Calculated properties

DFT-r2SCAN gives MnP-type platinum monogermanide a unit-cell volume (Z = 4) of 131.3 Å³ and a volume per atom of 16.41 Å³. DFT-r2SCAN predicts that Ba2Mg2Zn3 (C2/m) has a cell volume of 369.2 Å³, a number of formula units Z of 2 and a volume per atom of 26.37 Å³. CHGNet 0.3.0 (machine-learned potential) gives nickel oxide (NiO) (P42/mnm) (remark: doubtful: it relaxed to a cell whose proportions differ from the given one's by over 8%) a unit cell volume of 102.3 Å³ and a number of atoms in the cell of 8. DFT-r2SCAN gives InGaSb2 (P3m1) a unit cell volume of 128.1 Å³, a number of formula units Z of 1 and a volume per atom of 32.03 Å³.